Computed values

Within a dielectric-dependent hybrid with spin–orbit coupling, PbTiO3/CaHfO3 on SrTiO3(001) (remark: this method failed a lab check: barrier for electrons) is found to have an electron barrier from the first layer into the second of 2.88 eV.

an Al0.6875In0.3125P/Ga0.6875In0.3125P heterostructure on GaAs0.6875P0.3125(001) was studied in HSE06 with spin–orbit coupling, where its electron barrier from the first layer into the second equals 0.284 eV, its hole barrier from the first layer into the second equals -0.346 eV, its computed first layer's gap equals 2.19 eV and its computed second layer's gap equals 2.13 eV.

an In0.5Al0.125Ga0.375As/Al0.5In0.5As heterostructure on InP(001) was studied in HSE06 with spin–orbit coupling, where its electron barrier from the first layer into the second equals 0.402 eV, its hole barrier from the first layer into the second equals 0.203 eV, its computed first layer's gap equals 0.825 eV and its computed second layer's gap equals 1.43 eV.

a Ga0.8125Al0.1875N/In0.125Al0.3125Ga0.5625N heterostructure on Ga0.8125Al0.1875N(0001) was studied in HSE06 with spin–orbit coupling, where its electron barrier from the first layer into the second equals -0.229 eV, its computed first layer's gap equals 3.60 eV and its computed second layer's gap equals 3.25 eV.

a Ge0.625Si0.375/Sn0.09375Ge0.90625 heterostructure on Ge(001) was studied in HSE06 with spin–orbit coupling, where its electron barrier from the first layer into the second equals 0.160 eV, its hole barrier from the first layer into the second equals -0.420 eV, its computed first layer's gap equals 0.719 eV and its computed second layer's gap equals 0.459 eV.

a LaLu0.75Al0.25O3/La0.5Bi0.5Ga0.5Y0.5O3 heterostructure on PbZr0.5Sn0.5O3(001) was studied in a dielectric-dependent hybrid with spin–orbit coupling (remark: this method failed a lab check: barrier for electrons), where its electron barrier from the first layer into the second equals -2.214 eV.

a Ge/ZnSe heterostructure on GaAs(110) was studied in HSE06 with spin–orbit coupling (remark: this method failed a lab check: barrier for electrons), where its electron barrier from the first layer into the second equals 0.052 eV. Experiment gives the interface of Ge with ZnSe a conduction band offset of 0.51 eV (ZnSe's edge is the higher, average of several measurements, amorphous and crystalline Ge, photoemission).

Within HSE06 with spin–orbit coupling, a Sn0.03125Si0.96875/Ge heterostructure on Ge(110) is found to have an electron barrier from the first layer into the second of 0.419 eV, a hole barrier from the first layer into the second of -0.503 eV, a computed first layer's gap of 0.800 eV and a computed second layer's gap of 0.716 eV.

an InSb0.25As0.75/AlSb0.8125As0.1875 heterostructure on GaSb(001) was studied in HSE06 with spin–orbit coupling, where its electron barrier from the first layer into the second equals 1.213 eV, its hole barrier from the first layer into the second equals 0.169 eV, its computed first layer's gap equals 0.059 eV and its computed second layer's gap equals 1.441 eV.

KNbO3/K0.5Ag0.5NbO3 on K0.5Ag0.5NbO3(001) was studied in a dielectric-dependent hybrid with spin–orbit coupling (remark: this method failed a lab check: barrier for electrons), where its electron barrier from the first layer into the second equals 0.075 eV.

Within HSE06 with spin–orbit coupling, a GaSb/In0.4375Al0.3125Ga0.25As0.75Sb0.25 heterostructure on GaSb(001) is found to have an electron barrier from the first layer into the second of -0.396 eV, a hole barrier from the first layer into the second of 0.423 eV, a computed first layer's gap of 0.589 eV and a computed second layer's gap of 0.615 eV.

Within a dielectric-dependent hybrid with spin–orbit coupling, a Ba0.5Sr0.5Zr0.75Ti0.25O3/KSb0.25Nb0.75O3 heterostructure on KTaO3(001) (remark: this method failed a lab check: barrier for electrons) is found to have an electron barrier from the first layer into the second of -1.143 eV.

Within HSE06 with spin–orbit coupling, a Ge0.875Si0.125/Ge0.25Si0.75 heterostructure on Ge0.25Si0.75(001) is found to have an electron barrier from the first layer into the second of -0.285 eV, a hole barrier from the first layer into the second of 0.651 eV, a computed first layer's gap of 0.654 eV and a computed second layer's gap of 1.020 eV.

an In0.0625Al0.9375As0.875P0.125/GaAs heterostructure on Al0.125Ga0.875As(001) was studied in HSE06 with spin–orbit coupling, where its electron barrier from the first layer into the second equals -0.102 eV, its hole barrier from the first layer into the second equals -0.570 eV, its computed first layer's gap equals 1.972 eV and its computed second layer's gap equals 1.300 eV.

K0.5Na0.5TaO3/Sr0.5Ca0.5Sn0.25Ge0.75O3 on K0.5Na0.5TaO3(001) was studied in a dielectric-dependent hybrid with spin–orbit coupling (remark: this method failed a lab check: barrier for electrons), where its electron barrier from the first layer into the second equals -0.383 eV.

an InAs/InP0.375As0.625 heterostructure on InAs(110) was studied in HSE06 with spin–orbit coupling, where its electron barrier from the first layer into the second equals 0.108 eV, its hole barrier from the first layer into the second equals 0.103 eV, its computed first layer's gap equals 0.300 eV and its computed second layer's gap equals 0.510 eV.

Within a dielectric-dependent hybrid with spin–orbit coupling, La0.5Bi0.5GaO3/La0.5Y0.5GaO3 on La0.5Y0.5GaO3(001) (remark: this method failed a lab check: barrier for electrons) is found to have an electron barrier from the first layer into the second of 1.18 eV.

an In0.5625Ga0.4375As0.0625Sb0.9375/AlSb0.6875As0.3125 heterostructure on In0.125Al0.875Sb(001) was studied in HSE06 with spin–orbit coupling, where its electron barrier from the first layer into the second equals 0.497 eV, its hole barrier from the first layer into the second equals 0.504 eV, its computed first layer's gap equals 0.190 eV and its computed second layer's gap equals 1.19 eV.

Within a dielectric-dependent hybrid with spin–orbit coupling, a PbSn0.75Hf0.25O3/BaGe0.5Sn0.5O3 heterostructure on BaSnO3(001) (remark: this method failed a lab check: barrier for electrons) is found to have an electron barrier from the first layer into the second of -2.48 eV.

Within HSE06 with spin–orbit coupling, AlN/GaN on Al0.625Ga0.375N(0001) is found to have an electron barrier from the first layer into the second of -1.393 eV, a computed first layer's gap of 5.426 eV and a computed second layer's gap of 3.293 eV. Measurements on the interface of GaN with AlN find a conduction band offset of 2.05 eV (in size, (0001) face).

an AlP0.5As0.5/Ga0.8125Al0.1875P heterostructure on AlAs0.3125P0.6875(001) was studied in HSE06 with spin–orbit coupling, where its electron barrier from the first layer into the second equals 0.258 eV, its hole barrier from the first layer into the second equals -0.235 eV, its computed first layer's gap equals 2.008 eV and its computed second layer's gap equals 2.031 eV.

Within HSE06 with spin–orbit coupling, an AlSb0.3125As0.6875/In0.125Ga0.875As0.875Sb0.125 heterostructure on AlSb0.3125As0.6875(110) is found to have an electron barrier from the first layer into the second of -0.591 eV, a hole barrier from the first layer into the second of -0.325 eV, a computed first layer's gap of 1.603 eV and a computed second layer's gap of 0.687 eV.

Within HSE06 with spin–orbit coupling, a GaAs/Ga0.8125Al0.1875As heterostructure on GaAs(110) is found to have an electron barrier from the first layer into the second of 0.124 eV, a hole barrier from the first layer into the second of 0.106 eV, a computed first layer's gap of 1.304 eV and a computed second layer's gap of 1.534 eV.

Within HSE06 with spin–orbit coupling, an Al0.875In0.125N/GaN heterostructure on GaN(0001) is found to have an electron barrier from the first layer into the second of -0.651 eV, a computed first layer's gap of 4.338 eV and a computed second layer's gap of 3.223 eV.